With r²SCAN, we obtain for C3 N3 Si2 Ti8 (P-3m1) a resistivity times mean free path along worst axis of 49.6 ×10⁻¹⁶ Ω m².
With PET-OMAD-S (machine-learned potential), we obtain for ordered Mo<sub>0.75</sub>W<sub>0.25</sub>O<sub>3</sub> (Pm) (remark: doubtful: the cell and its end members may not have kept one structure) an energy of mixing from WO3 and MoO3 in the Pbcm structure of 2.027 meV/atom.
Calculations on Ga12 S11 Te1 (P31m) with HSE06+D3 yield a volume of 21.6 Å³/atom.
Calculations on Ba2BiInSe5 (Cmc21) (at 300 K) with r2SCAN+rVV10 yield a median free path (heat carriers) of 19 nm, a median speed (heat carriers) of 1.5 km/s and a median lifetime (heat carriers) of 11 ps.